DFT results

## GeS [P3m1], at 600 K
r2SCAN+rVV10 results
phonon frequency below which 50% of the heat is carried for a grain size of 100 nm: 71 1/cm
phonon frequency below which 90% of the heat is carried for a grain size of 100 nm: 113 1/cm